DFT results

| Formula | Symmetry | Theory | Result |
|---|---|---|---|
| Ti3CBi | Pm-3m | r2SCAN+rVV10 | cell volume V 78.50 Å³; number of atoms in the cell 5 |
| NbCu | R-3m | r²SCAN | cell volume V (hexagonal axes) 91.18 Å³; number of atoms in the cell 6 |